Computed values

monoclinic Mo7Nb3 in #12 by r²SCAN -> smallest molybdenum–molybdenum separation d_min 2.75 Å, closest Nb–Mo contact distance 2.75 Å
triclinic Li2O4Rb2Si in #2, evaluated at temperature T = 300 K by r²SCAN -> lattice contribution to the thermal conductivity 1.3 W/m-K, isotopically pure lattice thermal conductivity 1.3 W/m-K, polycrystalline lattice thermal conductivity (100 nm grain size) 1.1 W/m-K, lattice heat diffusivity 0.62 mm²/s, C_V 2.16 MJ/(m³ K), heat-capacity-weighted anharmonic linewidth (% of frequency) 3.9